cubic perovskite TlMnCl3 (space group Pm-3m) / r²SCAN+U+rVV10 / mean net atomic charge of Tl from Bader analysis 0.81 e / mean net atomic charge of Mn from Bader analysis 1.47 e / mean net atomic charge of Cl from Bader analysis -0.76 e
Mg1 Sn9 Y2 (space group P4/mmm) / r²SCAN / principal component of the electric field gradient at the yttrium site 0.33 ×10²¹ V/m² / quadrupole asymmetry parameter for yttrium 0.00 / principal component of the electric field gradient at the magnesium site 0.15 ×10²¹ V/m² / quadrupole asymmetry parameter for magnesium 0.00 / absolute value of eQV_zz/h at the magnesium nucleus 0.723 MHz / highest zero-field quadrupole resonance frequency of the Mg nuclei 0.217 MHz